DFT results

Crystal; Space group; Theory; Lightness (L*); Color coordinate a*; b* (CIELAB color); CIELAB chroma C*
CaPtIn; Pnma; r2SCAN; 75; 4; -1; 4
AlIn₄Mg₂Sr; R3̄m, #166; r2SCAN; 91; -1; 2; 2
Ca₂InPt; P4/mmm, #123; r2SCAN; 85; -1; 19; 19
Ca₃Ga₈In₃; Immm, #71; r2SCAN; 85; 1; -1; 1
Ru₂Ta₃V; Cmmm, #65; r2SCAN; 81; 1; 2; 2
CuInPdPt; F4̄3m, #216; r2SCAN; 80; 1; 10; 10
CaGa₄IrRh₂; R3̄m, #166; r2SCAN; 78; -2; 8; 9
La₄SSe₃; Cmmm, #65; r²SCAN+rVV10; 57; 19; 12; 23